Calculated properties

ω-Mo
functional: PBEsol
near-Fermi-level density of states (DOS, window half-width ≈ 0.4 eV): 1.154 states/eV per atom

ZnAlPSe [Pmn2₁, orthorhombic]
functional: r²SCAN+rVV10
G-modulus: 40 GPa
Young's modulus: 102 GPa

Co₃Rh [Pm-3m, cubic]
functional: r2SCAN
local magnetic moment on Co: 2.12 μ_B
local magnetic moment on Rh: 0.87 μ_B

TiMoTe3F [P3m1]
functional: r²SCAN+rVV10
Ti spin moment magnitude (with SOC): 0.75 μ_B
total spin moment M_spin with spin–orbit coupling (SOC): 1.00 μB per formula unit

Mg₃RhGa [Pmmn, orthorhombic]
functional: r2SCAN
real relative permittivity (n² − k²) at 633 nm: -5.4
imaginary part of the relative permittivity at 633 nm: 18

Hf₃Po₂ [I4/mmm, tetragonal]
functional: r²SCAN+rVV10
Hf–Po nearest-neighbor distance: 3.03 angstrom
nearest-neighbour spacing d(Hf–Hf): 3.11 angstrom

zinc-blende CdSe, +3% biaxial (111) strain at constant perpendicular cell length
functional: WC
strain energy per atom: 18.41 meV atom⁻¹
mean in-plane stress (negative in compression): 3.231 GPa

RbNbNiS₃ [P2₁/m, monoclinic]
functional: r2SCAN
principal component of the electric field gradient at the rubidium site: -5.63 ×10²¹ V/m²
rubidium electric field gradient (EFG) asymmetry parameter: 0.54
size of the Rb NMR quadrupolar coupling CQ: 18.2 MHz
Rb NQR frequency ν_NQR (highest line): 9.51 MHz
principal component of the electric field gradient at the nickel site: 2.22 ×10²¹ V/m²
nickel electric field gradient (EFG) asymmetry parameter: 0.53